{"formula": "bromellite (BeO)", "experimental value": "electronic permittivity = 2.9 (from n squared), refractive index = 1.719 (hexagonal, 293 K), size of the birefringence = 0.015 (bromellite, at 589 nm)", "xc": "r2SCAN+D3(BJ)-ATM", "softest optical mode frequency at q = 0 (negative if unstable) [cm⁻¹]": 340.4, "⟨ε∞⟩": 2.946, "zero-frequency electronic refractive index (directional average)": 1.716, "ne − no": 0.016}
{"formula": "Ag3Hg2In3Te8", "sg": "P-4", "xc": "r2SCAN meta-GGA", "softest optical mode frequency at q = 0 (negative if unstable) [cm⁻¹]": 17.93}
{"formula": "Sn2S3Se", "sg": "P-1", "xc": "rVV10", "softest optical mode frequency at q = 0 (negative if unstable) [cm⁻¹]": 59.60}
{"formula": "Sb2Se2Te", "sg": "R3m", "xc": "SevenNet-l3i5+D3(BJ) (machine-learned potential)", "softest optical mode frequency at q = 0 (negative if unstable) [cm⁻¹]": 42.51}
{"formula": "Ba2LuFeO6", "sg": "Fm-3m", "xc": "LC-ωPBE", "remark": "not the ground state", "softest optical mode frequency at q = 0 (negative if unstable) [cm⁻¹]": 127.6}
{"formula": "NaLiCdTiO4", "sg": "I-4", "xc": "DFT (PBEsol)", "softest optical mode frequency at q = 0 (negative if unstable) [cm⁻¹]": 137.7, "⟨ε∞⟩": 3.635, "zero-frequency electronic refractive index (directional average)": 1.907, "ne − no": 0.067}
{"formula": "1T-TiTe2", "case": "[1-100] axis strained by +1.5%, remaining dimensions unchanged", "xc": "rVV10", "softest optical mode frequency at q = 0 (negative if unstable) [cm⁻¹]": 94.16}
{"formula": "ZnIn2SiO6", "sg": "R3", "xc": "r2SCAN meta-GGA", "softest optical mode frequency at q = 0 (negative if unstable) [cm⁻¹]": 112.1, "⟨ε∞⟩": 4.072, "zero-frequency electronic refractive index (directional average)": 2.018, "ne − no": -0.064}
{"formula": "HgIn4As4Se", "sg": "R3m", "xc": "PET-OMat-S (machine-learned potential)", "softest optical mode frequency at q = 0 (negative if unstable) [cm⁻¹]": 22.25}
{"formula": "CsRbNa2Se2", "sg": "P4mm", "xc": "PET-MAD-S 1.6 (machine-learned potential)", "softest optical mode frequency at q = 0 (negative if unstable) [cm⁻¹]": 55.42}
{"formula": "AsPO2F6", "sg": "P-1", "xc": "rVV10", "softest optical mode frequency at q = 0 (negative if unstable) [cm⁻¹]": 39.57}
{"formula": "GaBrI2", "sg": "Cm", "xc": "r2SCAN+D3(BJ)", "softest optical mode frequency at q = 0 (negative if unstable) [cm⁻¹]": 35.32}